{"formula": "potassium hafnium oxide (K₂Hf₂O₅)", "sg": "#52", "case": "at 300 kelvin", "xc": "r²SCAN", "median phonon mean free path for heat conduction [nm]": 19, "median heat-carrier speed [km s⁻¹]": 2.4, "median τ_ph (heat carriers) [ps]": 6.1}
{"formula": "YScZr2", "sg": "Amm2", "xc": "r²SCAN", "smallest zirconium–zirconium separation d_min [Å]": 2.85, "Sc–Zr nearest-neighbor distance [Å]": 3.17, "Y–Zr nearest-neighbor distance [Å]": 3.24}